DFT results

hybrid DFT (HSE06) run on MnFeInGa (space group Pmmm), -2% biaxial strain in the (010) plane finished: density of electronic states g(E) within roughly 0.2 eV on either side of the Fermi level = 0.268 states/eV per atom, spin polarisation in the vicinity of the Fermi level = 5.93 %, maximum local spin moment = 4.164 μB, ΔE vs. the undeformed cell = 8.638 meV/atom, average in-plane stress (tensile positive) = -4.514 GPa
hybrid DFT (HSE06) run on V6Mo2Mn(001) surface (space group C2/m), 12.6 Å film finished: density of electronic states g(E) within roughly 0.2 eV on either side of the Fermi level = 0.728 states/eV per atom
DFT (r2SCAN) run on SrCaZrVO6 (space group F-43m) finished: density of electronic states g(E) within roughly 0.2 eV on either side of the Fermi level = 0.322 states/eV per atom, spin polarisation in the vicinity of the Fermi level = 100 %, maximum local spin moment = 0.961 μB
optPBE-vdW run on Nb5W2(100) surface (space group I4/mmm), 8.0 Å film finished: density of electronic states g(E) within roughly 0.2 eV on either side of the Fermi level = 1.028 states/eV per atom
OFR2 run on TaSi (space group Pnma), +1% uniaxial strain along [001] finished: density of electronic states g(E) within roughly 0.2 eV on either side of the Fermi level = 0.501 states/eV per atom, ΔE vs. the undeformed cell = 1.508 meV/atom, uniaxial stress (+ tensile, − compressive) = 3.270 GPa
DFT (PBEsol) run on Ti2RhSi2(100) surface (space group P4/mbm), 9.1 Å film finished: density of electronic states g(E) within roughly 0.2 eV on either side of the Fermi level = 0.596 states/eV per atom
DFT (PBEsol) run on YSn2 (space group Cmcm) finished: density of electronic states g(E) within roughly 0.2 eV on either side of the Fermi level = 0.434 states/eV per atom
DFT (r2SCAN) run on ordered Ti3Ge0.5Si0.5 (space group P-6m2) finished: density of electronic states g(E) within roughly 0.2 eV on either side of the Fermi level = 0.828 states/eV per atom